When Y2Zr2N3 (space group C2/m) is calculated with r²SCAN, the minimum Zr–N interatomic distance is 2.24 angstrom and the minimum Y–N interatomic distance is 2.40 angstrom.